Computed values

[r²SCAN+rVV10] RbTbSe2 (10-11) with a FeSn2 (100) overlayer (remark: this method failed a lab check: work of separation): work of separation = 0.89 J/m²
[r²SCAN+rVV10] LaZn5 (11-21) with a Ni3C (01-12) overlayer: work of separation = 3.71 J/m², shortest distance across = 2.41 Å, contact potential = 0.683 eV
[r²SCAN+rVV10] I-4 Zr3Te(101) on Cmcm Fe3Al2Si4(001): work of separation = 3.42 J/m², shortest distance across = 2.45 Å, contact potential = -1.29 eV
[r²SCAN+rVV10] Fm-3m PrH2(110) on Pbcm PbO(100) (remark: this method failed a lab check: work of separation): work of separation = 0.55 J/m²
[r²SCAN+rVV10] I41/amd MoB(001) on Fm-3m TiC(100), fit 2: work of separation = 3.37 J/m², shortest distance across = 1.64 Å, contact potential = 0.125 eV
[r²SCAN+rVV10] Co (0001) deposited on rhombohedral MoB2-type MoB2 (01−12) (remark: this method failed its lab check): work of separation = 3.91 J/m², work of adhesion (at most twice the metal's surface energy) = 3.91 J/m², contact angle = 58 degrees
[r²SCAN+rVV10] NbRh3 (110) with a Cu (100) overlayer, fit 3: work of separation = 3.46 J/m², shortest distance across = 2.35 Å, contact potential = 0.293 eV
[r²SCAN+rVV10] CuGaSe2 (101) with a Pb2OClF (001) overlayer: work of separation = 0.825 J/m², shortest distance across = 1.88 Å, interface dipole = -0.224 eV
[r²SCAN+rVV10] C2/c Y2SiO5(11-1) on P-3m1 SrMg2Sb2(0001): work of separation = 1.18 J/m², shortest distance across = 1.95 Å, interface dipole = -1.16 eV
[r²SCAN+rVV10] Fd-3m HfMo2(111) on I41/a BaAu2O4(110) (remark: this method failed a lab check: work of separation): work of separation = 5.50 J/m²
[r²SCAN+rVV10] InP (110) with a Cu3NbSe4 (110) overlayer: work of separation = 0.808 J/m², shortest distance across = 2.19 Å, interface dipole = -0.173 eV
[r²SCAN+rVV10] cubic CdS (100) with a monoclinic Ga2O3 (100) overlayer: work of separation = 0.545 J/m², shortest distance across = 2.35 Å, interface dipole = 0.0990 eV
[r²SCAN+rVV10] I-43d Sc4C3(100) on Fm-3m BaSe(100): work of separation = 0.862 J/m², shortest distance across = 2.71 Å, interface dipole = 0.586 eV
[r²SCAN+rVV10] La3TaO7 (001) with a NbB (001) overlayer, fit 2 (remark: this method failed a lab check: work of separation): work of separation = 2.00 J/m²
[r²SCAN+rVV10] AgMg (110) deposited on rock salt-type NbC (110): work of separation = 3.31 J/m², work of adhesion (at most twice the metal's surface energy) = 2.18 J/m², contact angle = 0 degrees, spacing = 2.15 Å
[r²SCAN+rVV10] Immm Rb2PtS2(001) on I-42m Cu2CdGeTe4(110): work of separation = 0.69 J/m², shortest distance across = 2.24 Å, interface dipole = -2.92 eV
[r²SCAN+rVV10] Pt (111) deposited on V-terminated aluminium diboride-type VB2 (0001) (remark: this method failed its lab check): work of separation = 5.79 J/m², work of adhesion (at most twice the metal's surface energy) = 4.20 J/m², contact angle = 0 degrees
[r²SCAN+rVV10] bilayer ZnPSe3 (remark: this method failed a lab check: work of separation): work of separation = 0.255 J/m²
[r²SCAN+rVV10] P212121 KAs(001) on P63cm GdInO3(10-10): work of separation = 0.953 J/m², shortest distance across = 2.45 Å, interface dipole = -1.96 eV
[r²SCAN+rVV10] I4/mmm Na3PaF8(001) on P63mc ZnO(11-20): work of separation = 0.76 J/m², shortest distance across = 2.15 Å, interface dipole = -3.17 eV
[r²SCAN+rVV10] PbCl2 (001) with a Te2O5 (100) overlayer: work of separation = 0.475 J/m², shortest distance across = 2.86 Å, interface dipole = -0.0587 eV
[r²SCAN+rVV10] TiAl3 (112) with a NiAs (10-10) overlayer: work of separation = 2.18 J/m², shortest distance across = 2.42 Å, contact potential = 0.85 eV
[r²SCAN+rVV10] Co2FeAl (100) with a Ca (100) overlayer, fit 3: work of separation = 1.89 J/m², shortest distance across = 2.91 Å, contact potential = -1.37 eV
[r²SCAN+rVV10] MgF2 (110) with a Si (110) overlayer: work of separation = 0.753 J/m², shortest distance across = 1.81 Å, interface dipole = 0.504 eV
[r²SCAN+rVV10] Fm-3m Au(111) on Cmce BaSiN2(010) (remark: this method failed a lab check: work of separation): work of separation = 0.906 J/m²
[r²SCAN+rVV10] I-42d ZnGeP2(100) on I-4 Cu2ZnSnS4(100): work of separation = 2.03 J/m², shortest distance across = 2.22 Å, interface dipole = -0.0481 eV
[r²SCAN+rVV10] YTaO4 (001) with a NbGa3 (001) overlayer, fit 3 (remark: this method failed a lab check: work of separation): work of separation = 1.57 J/m²
[r²SCAN+rVV10] TiO (20-1) with a Sr2Ru3O10 (110) overlayer: work of separation = 5.29 J/m², shortest distance across = 1.71 Å, contact potential = 2.48 eV
[r²SCAN+rVV10] GaAs (110) with a Ba3As14 (010) overlayer: work of separation = 0.598 J/m², shortest distance across = 2.54 Å, interface dipole = -0.612 eV
[r²SCAN+rVV10] P21/m HfS3(001) on C2/c LuNbO4(010): work of separation = 0.345 J/m², shortest distance across = 3.09 Å, interface dipole = -0.322 eV
[r²SCAN+rVV10] Cmc21 Mg2PN3(100) on P42/mnm SnO2(101): work of separation = 2.57 J/m², shortest distance across = 1.90 Å, interface dipole = -3.07 eV
[r²SCAN+rVV10] monoclinic ZrO2 (110) with a Lu (0001) overlayer (remark: this method failed a lab check: work of separation): work of separation = 2.19 J/m²